Computed values

- Au3SbS3 in R3c, rhombohedral: r2SCAN phonon contribution to the entropy (T = 50 K) 65.1 J/(mol K), phonon contribution to the entropy (T = 100 K) 129.5 J/(mol K), phonon contribution to the entropy (T = 200 K) 220.5 J/(mol K), phonon contribution to the entropy (T = 298 K) 282.8 J/(mol K), phonon contribution to the entropy (T = 600 K) 399.7 J/(mol K), phonon contribution to the entropy (T = 1000 K) 487.9 J/(mol K)
- marcasite-type RuSb2: r2SCAN phonon contribution to the entropy (T = 50 K) 8.1 J/(mol K), phonon contribution to the entropy (T = 100 K) 31.5 J/(mol K), phonon contribution to the entropy (T = 200 K) 72.0 J/(mol K), phonon contribution to the entropy (T = 298 K) 99.3 J/(mol K), phonon contribution to the entropy (T = 600 K) 150.3 J/(mol K), phonon contribution to the entropy (T = 1000 K) 188.1 J/(mol K)
- YInB2O6 in R-3, rhombohedral: r2SCAN phonon contribution to the entropy (T = 50 K) 9 J/(mol K), phonon contribution to the entropy (T = 100 K) 38 J/(mol K), phonon contribution to the entropy (T = 200 K) 104 J/(mol K), phonon contribution to the entropy (T = 298 K) 161 J/(mol K), phonon contribution to the entropy (T = 600 K) 293 J/(mol K), phonon contribution to the entropy (T = 1000 K) 407 J/(mol K)
- Ba2CuP2O8 in C2/m, monoclinic: r2SCAN phonon contribution to the entropy (T = 50 K) 26 J/(mol K), phonon contribution to the entropy (T = 100 K) 83 J/(mol K), phonon contribution to the entropy (T = 200 K) 186 J/(mol K), phonon contribution to the entropy (T = 298 K) 268 J/(mol K), phonon contribution to the entropy (T = 600 K) 450 J/(mol K), phonon contribution to the entropy (T = 1000 K) 602 J/(mol K)
- ω-Hf: r2SCAN phonon contribution to the entropy (T = 50 K) 6.3 J/(mol K), phonon contribution to the entropy (T = 100 K) 17.9 J/(mol K), phonon contribution to the entropy (T = 200 K) 33.4 J/(mol K), phonon contribution to the entropy (T = 298 K) 43.0 J/(mol K), phonon contribution to the entropy (T = 600 K) 60.2 J/(mol K), phonon contribution to the entropy (T = 1000 K) 72.9 J/(mol K); vs experiment: Hf (hcp, P63/mmc): standard entropy 43.56 J/(mol K) (298.15 K)
- RhSeF in P3m1, trigonal: r2SCAN+rVV10 phonon contribution to the entropy (T = 50 K) 6.9 J/(mol K), phonon contribution to the entropy (T = 100 K) 23.4 J/(mol K), phonon contribution to the entropy (T = 200 K) 57.9 J/(mol K), phonon contribution to the entropy (T = 298 K) 83.7 J/(mol K), phonon contribution to the entropy (T = 600 K) 133.2 J/(mol K), phonon contribution to the entropy (T = 1000 K) 170.7 J/(mol K)
- CuBaO2 in Cmcm, orthorhombic: r2SCAN phonon contribution to the entropy (T = 50 K) 10.0 J/(mol K), phonon contribution to the entropy (T = 100 K) 32.8 J/(mol K), phonon contribution to the entropy (T = 200 K) 75.2 J/(mol K), phonon contribution to the entropy (T = 298 K) 107.2 J/(mol K), phonon contribution to the entropy (T = 600 K) 171.6 J/(mol K), phonon contribution to the entropy (T = 1000 K) 221.2 J/(mol K)
- Sc2CF2 in R-3m, rhombohedral: r2SCAN+rVV10 phonon contribution to the entropy (T = 50 K) 2.5 J/(mol K), phonon contribution to the entropy (T = 100 K) 16.0 J/(mol K), phonon contribution to the entropy (T = 200 K) 56.5 J/(mol K), phonon contribution to the entropy (T = 298 K) 92.5 J/(mol K), phonon contribution to the entropy (T = 600 K) 169.5 J/(mol K), phonon contribution to the entropy (T = 1000 K) 231.0 J/(mol K)
- Bi2Ca2Sr2O in I4/mmm, tetragonal: r2SCAN+rVV10 phonon contribution to the entropy (T = 50 K) 39.2 J/(mol K), phonon contribution to the entropy (T = 100 K) 107.1 J/(mol K), phonon contribution to the entropy (T = 200 K) 205.1 J/(mol K), phonon contribution to the entropy (T = 298 K) 270.2 J/(mol K), phonon contribution to the entropy (T = 600 K) 388.5 J/(mol K), phonon contribution to the entropy (T = 1000 K) 477.4 J/(mol K)
- LuWO4Cl in P-1: r2SCAN phonon contribution to the entropy (T = 50 K) 18.9 J/(mol K), phonon contribution to the entropy (T = 100 K) 57.4 J/(mol K), phonon contribution to the entropy (T = 200 K) 126.0 J/(mol K), phonon contribution to the entropy (T = 298 K) 177.1 J/(mol K), phonon contribution to the entropy (T = 600 K) 282.1 J/(mol K), phonon contribution to the entropy (T = 1000 K) 366.8 J/(mol K)
- H3O9NdS2 in P2_1/c, monoclinic: r2SCAN+rVV10 phonon contribution to the entropy (T = 50 K) 16 J/(mol K), phonon contribution to the entropy (T = 100 K) 63 J/(mol K), phonon contribution to the entropy (T = 200 K) 156 J/(mol K), phonon contribution to the entropy (T = 298 K) 232 J/(mol K), phonon contribution to the entropy (T = 600 K) 411 J/(mol K), phonon contribution to the entropy (T = 1000 K) 570 J/(mol K)
- RuP3 in P-1: r2SCAN phonon contribution to the entropy (T = 50 K) 1.6 J/(mol K), phonon contribution to the entropy (T = 100 K) 12.0 J/(mol K), phonon contribution to the entropy (T = 200 K) 44.0 J/(mol K), phonon contribution to the entropy (T = 298 K) 73.2 J/(mol K), phonon contribution to the entropy (T = 600 K) 135.2 J/(mol K), phonon contribution to the entropy (T = 1000 K) 184.4 J/(mol K)
- Pt2PdSrO6 in Cmmm, orthorhombic: r2SCAN phonon contribution to the entropy (T = 50 K) 12 J/(mol K), phonon contribution to the entropy (T = 100 K) 47 J/(mol K), phonon contribution to the entropy (T = 200 K) 121 J/(mol K), phonon contribution to the entropy (T = 298 K) 188 J/(mol K), phonon contribution to the entropy (T = 600 K) 336 J/(mol K), phonon contribution to the entropy (T = 1000 K) 457 J/(mol K)
- MoYN3 in P2_1/m, monoclinic: r2SCAN phonon contribution to the entropy (T = 50 K) 5.0 J/(mol K), phonon contribution to the entropy (T = 100 K) 22.0 J/(mol K), phonon contribution to the entropy (T = 200 K) 59.5 J/(mol K), phonon contribution to the entropy (T = 298 K) 92.0 J/(mol K), phonon contribution to the entropy (T = 600 K) 165.0 J/(mol K), phonon contribution to the entropy (T = 1000 K) 224.5 J/(mol K)
- Sr2BiGaSe5 in Cmc21: r2SCAN+rVV10 phonon contribution to the entropy (T = 50 K) 57.6 J/(mol K), phonon contribution to the entropy (T = 100 K) 152.1 J/(mol K), phonon contribution to the entropy (T = 200 K) 286.2 J/(mol K), phonon contribution to the entropy (T = 298 K) 370.8 J/(mol K), phonon contribution to the entropy (T = 600 K) 524.7 J/(mol K), phonon contribution to the entropy (T = 1000 K) 639.0 J/(mol K)
- TiHfBa2N4 in P4mm, tetragonal: r2SCAN phonon contribution to the entropy (T = 50 K) 21.6 J/(mol K), phonon contribution to the entropy (T = 100 K) 64.0 J/(mol K), phonon contribution to the entropy (T = 200 K) 140.0 J/(mol K), phonon contribution to the entropy (T = 298 K) 199.2 J/(mol K), phonon contribution to the entropy (T = 600 K) 323.2 J/(mol K), phonon contribution to the entropy (T = 1000 K) 420.8 J/(mol K)